1. PdYAs (space group F-43m, no. 216): TPSS calculated smallest direct gap 0.222 eV
2. Cu<sub>2</sub>ScKP<sub>2</sub> (space group P-3m1, no. 164): DFT-r2SCAN reflectance (450 nm) 36 %, reflectance (550 nm) 45 %, reflectance (633 nm) 47 %, reflectance (650 nm) 45 %
3. Ti<sub>3</sub>Pb<sub>2</sub>O<sub>8</sub> (space group C2/m, no. 12), H interstitial, in the growth regime where the defect forms most readily: r2SCAN+rVV10 with HSE06 band edges formation energy with Fermi level in mid gap 0.60 eV
4. LaKI<sub>4</sub> (space group P2/m, no. 10): r2SCAN+rVV10 formation energy -1.68 eV per atom
5. ordered PbHf<sub>0.25</sub>Ti<sub>0.75</sub>O<sub>3</sub> (space group I4mm, no. 107): DFT-r2SCAN lattice thermal conductivity along a at 300 K by the Boltzmann equation in r2SCAN 2.30 W/(m K), lattice thermal conductivity along b at 300 K by the Boltzmann equation in r2SCAN 2.30 W/(m K), lattice thermal conductivity along c at 300 K by the Boltzmann equation in r2SCAN 1.52 W/(m K), free path beyond which half of the heat is carried at 300 K by the Boltzmann equation in r2SCAN 7.6 nm, mean lattice thermal conductivity with one isotope of each element at 300 K by the Boltzmann equation in r2SCAN 2.04 W/(m K), share of the heat-carrying phonons' scattering that is by four-phonon collisions at 300 K by the Boltzmann equation in r2SCAN 21.0 %
6. Ga<sub>2</sub>ZnBa<sub>2</sub> (space group Immm, no. 71): DFT-r2SCAN states at the Fermi level 0.57 per eV per atom
7. AgNi<sub>2</sub>Sc<sub>3</sub> (space group P4/mmm, no. 123): DFT-r2SCAN volume 17.0 Å³ per atom
8. Ag3AuIn (space group Pnma): DFT-r2SCAN volume 18.3 Å³ per atom
9. Bi2Ge3O9 (space group P63/m): HSE06+D3 magnetic moment 0.00 μB per atom
10. PuPt3 (space group Pm-3m): DFT-r2SCAN colour CIELAB (L*) 81, colour CIELAB (a*) -3, colour CIELAB (b*) -1, colour CIELAB (C*) 3
11. Au<sub>2</sub>ScLa (space group P4/mmm, no. 123): DFT-r2SCAN formation energy -0.84 eV per atom
12. AgOHF (space group P2<sub>1</sub>2<sub>1</sub>2<sub>1</sub>, no. 19): r2SCAN shifted to the HSE06 gap calculated onset above band gap 0.08 eV, onset of direct absorption at 10 per μm 1.81 eV, direct absorption at 589 nm 20 per μm, efficiency of an ideal solar cell 0.5 μm thick by direct absorption 25.7 %
13. Sc2TiN3 (space group I4/mmm): DFT-r2SCAN volume 10.7 Å³ per atom
14. Ga<sub>7</sub>Pt<sub>2</sub>Y<sub>3</sub> (space group Cmmm, no. 65): DFT-r2SCAN states at the Fermi level per eV per atom of its element (Y 4d) 0.53, states at the Fermi level per eV per atom of its element (Pt 5d) 0.22, states at the Fermi level per eV per atom of its element (Ga 4s) 0.032, states at the Fermi level per eV per atom of its element (Ga 4p) 0.27
15. Sn4S5Te3 (space group P3m1): rVV10 elastic constant C33 32.42 GPa, elastic constant C44 6.17 GPa, Poisson's ratio (Hill average) 0.349
16. TlPF<sub>6</sub> (space group R-3m, no. 166): DFT-r2SCAN hole mass (in the ab plane) 1.7 m_e, hole mass (along c) 2.5 m_e
17. TaHfB<sub>2</sub> (space group Amm2, no. 38): DFT-r2SCAN mean Bader charge (Hf) 1.50 e, mean Bader charge (Ta) 0.90 e, mean Bader charge (B) -1.20 e
18. Zn<sub>2</sub>Sr<sub>2</sub>AsP<sub>2</sub> (space group C2/m, no. 12): DFT-r2SCAN elastic constant (C44) 47.7 GPa, elastic constant (C55) 42.0 GPa, elastic constant (C66) 33.2 GPa, elastic constant (C15) -6.1 GPa, elastic constant (C25) 3.4 GPa, elastic constant (C35) -5.7 GPa
19. MgCsRbCl<sub>4</sub> (space group I4mm, no. 107): optB88-vdW electron effective mass 0.40 electron masses
20. CeNa<sub>3</sub>Br<sub>6</sub> (space group C2, no. 5): DFT-HSE06 sizes of the largest moments within atomic spheres (Ce) 0.99 μB
21. amorphous Co65B25Fe5P5: DFT-r2SCAN (remark: a learned potential made the glass) density 7.95 g/cm³
22. Sc6Ir7Al16 (space group Fm-3m): DFT-r2SCAN states at the Fermi level 0.47 per eV per atom
23. BaScO3 (space group Pm-3m), (211) surface, ending in BaScO over 2 O: DFT-r2SCAN work function 2.79 eV
24. NiCoB<sub>2</sub> (space group Amm2, no. 38): DFT-r2SCAN mean Bader charge (Co) 0.33 e, mean Bader charge (Ni) 0.23 e, mean Bader charge (B) -0.28 e
25. CsCl-type SmRh(110) deposited on monoclinic ditellurium pentoxide (001): r2SCAN+rVV10 (remark: this method failed a lab check: work of separation) work of separation 3.65 J/m²
26. PtNiS<sub>4</sub> (space group P2/m, no. 10): r2SCAN+rVV10 (remark: may be too low, without LO-TO splitting) highest phonon frequency 374 cm-1
27. IrNiW<sub>2</sub> (space group Pmmm, no. 47): DFT-r2SCAN field gradient Vzz (W) 7.66 ×10²¹ V/m², field gradient Vzz (Ni) 2.10 ×10²¹ V/m², field gradient's asymmetry (Ni) 0.68, quadrupole coupling size (Ni) 8.24 MHz, highest NQR line (Ni) 4.43 MHz
28. La<sub>2</sub>BaS<sub>4</sub> (space group Cmcm, no. 63): r2SCAN with spin–orbit coupling r2SCAN gap with the coupling 1.97 eV
29. BiLaSe<sub>3</sub> (space group P2<sub>1</sub>/m, no. 11), at T = 300 K: r2SCAN+rVV10 cubic forces at classical thermal displacements percent of harmonic 20, four phonon percent of heat carrying phonons scattering 6, tunnelling percent of conductivity 14
30. Ruddlesden-Popper IrSr<sub>2</sub>O<sub>4</sub>: DFT-r2SCAN compliances at 0 K (S11 + S12) 3.84 1/TPa, compliances at 0 K (S13) -1.42 1/TPa, compliances at 0 K (S33) 5.20 1/TPa
31. PdNi<sub>2</sub>La<sub>6</sub> (space group Immm, no. 71), neutral missing La atom, 8n site at (0.31, 0.33, 0), La-rich conditions: DFT-r2SCAN unrelaxed formation energy 2.26 eV, change of net moment 0.0 μB
32. Ru<sub>2</sub>O<sub>3</sub>F<sub>3</sub> (space group R-3, no. 148): DFT-r2SCAN mean phonon frequency 345 cm-1, Debye temperature of the mean phonon frequency 661 K, widest phonon gap 163 cm-1, zero point energy 64.1 meV/atom, isochoric specific heat at 298 K 0.507 J/(g K)